Computed values

According to HSE06, the Sb_W defect in WO₃ (tungsten trioxide) (P2₁/c, No. 14) has a transition level ε(0/1-) measured from the VBM of 0.93 eV and a transition level ε(0/1-) measured down from the CBM of 2.14 eV.
According to HSE06, Mn on Ta's site in CaAlTaO5 (C2/c) has a transition level ε(0/1-) measured from the VBM of 0.57 eV, a transition level ε(0/1-) measured down from the CBM of 4.97 eV, a transition level ε(1-/2-) measured from the VBM of 3.27 eV, a transition level ε(1-/2-) measured down from the CBM of 2.27 eV and a transition level ε(2-/3-) measured from the VBM of 4.33 eV.
At the r²SCAN+rVV10 with HSE06 band edges level, the Seᵢ defect in ordered BaSe₀.₈S₀.₂ (Immm, No. 71) (remark: further charges may be stable) shows a transition level ε(2+/0) measured from the VBM of 0.45 eV and a transition level ε(2+/0) measured down from the CBM of 2.39 eV.
At the r²SCAN with HSE06 band edges level, the Li_Mg defect in AgMg₂GaS₄ (I-42m, No. 121) (remark: further charges may be stable) shows a transition level ε(0/1-) measured from the VBM of 0.85 eV and a transition level ε(0/1-) measured down from the CBM of 2.42 eV.
At the r²SCAN+rVV10 with HSE06 band edges level, the Hᵢ defect in BaGa₂As₂ (P2₁/c, No. 14) shows a transition level ε(1+/1-) measured from the VBM of 0.84 eV and a transition level ε(1+/1-) measured down from the CBM of 0.89 eV.
At the HSE06 level, V on Cd's site in Cd4SeS3 (R3m) (site 3a at 0 0 0) shows a transition level ε(1+/0) measured from the VBM of 1.40 eV and a transition level ε(1+/0) measured down from the CBM of 0.32 eV.
According to r²SCAN with HSE06 band edges, the V_Hf defect in Hf₂N₂Se (P6₃/mmc, No. 194) has a transition level ε(3-/4-) measured from the VBM of 0.62 eV and a transition level ε(3-/4-) measured down from the CBM of 0.85 eV.
According to HSE06, the Mg_Cu defect in sulvanite (Cu₃VS₄) has a transition level ε(1+/0) measured from the VBM of 0.74 eV, a transition level ε(1+/0) measured down from the CBM of 1.30 eV, a transition level ε(0/1-) measured from the VBM of 1.17 eV and a transition level ε(0/1-) measured down from the CBM of 0.86 eV.